DFT results

GaRh2Fe in P4/mmm / PBEsol / elastic constant C12: 199.9 GPa / elastic constant C13: 195.0 GPa / elastic constant C33: 290.2 GPa / elastic constant C44: 116.9 GPa / maximum spin magnetic moment on a single atom: 3.123 μB / magnetocrystalline anisotropy energy (positive for an easy axis): 0.014 meV/atom
OsMoTa2 in Fm-3m, in the unit cell of Ta2MoFe / r²SCAN (remark: doubtful) / elastic constant C12: 210.1 GPa
Co2MnSi in Fm-3m, in the unit cell of MnRh2Si / r²SCAN / elastic constant C12: 37.19 GPa / elastic constant C44: 67.41 GPa / maximum spin magnetic moment on a single atom: 3.489 μB / Poisson's ratio (Voigt–Reuss–Hill average): 0.169 / polycrystalline longitudinal sound velocity: 4.870 km/s / polycrystalline transverse sound velocity: 3.073 km/s [experiment: unstrained Co2MnSi (L21, Fm-3m): ordered moment = 3.6 μB (for Mn)]